Simulation summary

monoclinic Ba2ZrTaS6 in P2_1/c, n-type conduction by HSE06+SOC → highest power factor over relaxation time (300 K) 1.9 ×10¹⁰ W/(m K² s), highest power factor over relaxation time (600 K) 7.3 ×10¹⁰ W/(m K² s), highest power factor over relaxation time (900 K) 15 ×10¹⁰ W/(m K² s)
P-copper(I) tetrathiomolybdate, n-type conduction by HSE06+SOC → highest power factor over relaxation time (300 K) 13 ×10¹⁰ W/(m K² s), highest power factor over relaxation time (600 K) 30 ×10¹⁰ W/(m K² s), highest power factor over relaxation time (900 K) 41 ×10¹⁰ W/(m K² s)
MgSeO3·2H2O in P21/c, holes by HSE06+SOC (remark: The holes are so heavy that they may hop rather than move in bands, which the calculation assumes) → highest power factor over relaxation time (300 K) 6.2 ×10¹⁰ W/(m K² s), highest power factor over relaxation time (600 K) 8.3 ×10¹⁰ W/(m K² s), highest power factor over relaxation time (900 K) 7.5 ×10¹⁰ W/(m K² s)
monoclinic MgGa2TeO6 in C2/c, p-type conduction by r2SCAN+SOC → highest power factor over relaxation time (300 K) 19 ×10¹⁰ W/(m K² s), highest power factor over relaxation time (600 K) 24 ×10¹⁰ W/(m K² s), highest power factor over relaxation time (900 K) 24 ×10¹⁰ W/(m K² s)
orthorhombic antimony sulfobromide in Pnma, p-type conduction by r2SCAN+SOC → highest power factor over relaxation time (with a coefficient of at least 100 microvolt per K, 300 K) 11 ×10¹⁰ W/(m K² s)
monoclinic Ba2CaSnTe4 in P2/m, n-type conduction by HSE06+SOC → highest power factor over relaxation time (300 K) 10 ×10¹⁰ W/(m K² s), highest power factor over relaxation time (600 K) 34 ×10¹⁰ W/(m K² s), highest power factor over relaxation time (900 K) 61 ×10¹⁰ W/(m K² s)
orthorhombic Cd4Te3S in Pmm2, n-type conduction by r2SCAN+SOC → highest power factor over relaxation time (300 K) 1.2 ×10¹⁰ W/(m K² s), highest power factor over relaxation time (600 K) 3.4 ×10¹⁰ W/(m K² s), highest power factor over relaxation time (900 K) 6.1 ×10¹⁰ W/(m K² s)
Na2TeO4 in Pbcn, electrons by HSE06+SOC → highest power factor over relaxation time (300 K) 3.0 ×10¹⁰ W/(m K² s), highest power factor over relaxation time (600 K) 8.6 ×10¹⁰ W/(m K² s), highest power factor over relaxation time (900 K) 14 ×10¹⁰ W/(m K² s)
tetragonal Cu2GaAlTe4 in I-4, p-type conduction by HSE06+SOC → highest power factor over relaxation time (with a coefficient of at least 100 microvolt per K, 600 K) 17 ×10¹⁰ W/(m K² s)
Tl2BeF4 in Pnma, electrons by HSE06+SOC → highest power factor over relaxation time (300 K) 8.2 ×10¹⁰ W/(m K² s), highest power factor over relaxation time (600 K) 23 ×10¹⁰ W/(m K² s), highest power factor over relaxation time (900 K) 34 ×10¹⁰ W/(m K² s)
orthorhombic potassium yttrium borohydride in Cmcm, p-type conduction by r2SCAN+SOC → highest power factor over relaxation time (300 K) 8.1 ×10¹⁰ W/(m K² s)
Sr3MoO6 in C2/m, electrons by r2SCAN+SOC → highest power factor over relaxation time (300 K) 14 ×10¹⁰ W/(m K² s), highest power factor over relaxation time (600 K) 32 ×10¹⁰ W/(m K² s), highest power factor over relaxation time (900 K) 39 ×10¹⁰ W/(m K² s)
C8H16Au2N8Zn in C2/m, electrons by r2SCAN+SOC → highest power factor over relaxation time (300 K) 18 ×10¹⁰ W/(m K² s), highest power factor over relaxation time (600 K) 33 ×10¹⁰ W/(m K² s), highest power factor over relaxation time (900 K) 41 ×10¹⁰ W/(m K² s)
Zr2Pd2AlBi in I-42d, holes by HSE06+SOC → highest power factor over relaxation time (with a coefficient of at least 100 microvolt per K, 300 K) 14 ×10¹⁰ W/(m K² s)
rhombohedral indium triphosphide in R-3m, n-type conduction by HSE06+SOC → highest power factor over relaxation time (300 K) 1.0 ×10¹⁰ W/(m K² s), highest power factor over relaxation time (600 K) 3.3 ×10¹⁰ W/(m K² s), highest power factor over relaxation time (900 K) 7.2 ×10¹⁰ W/(m K² s)
xenotime-type scandium phosphate, p-type conduction by r2SCAN+SOC → highest power factor over relaxation time (300 K) 9.4 ×10¹⁰ W/(m K² s), highest power factor over relaxation time (600 K) 32 ×10¹⁰ W/(m K² s), highest power factor over relaxation time (900 K) 52 ×10¹⁰ W/(m K² s)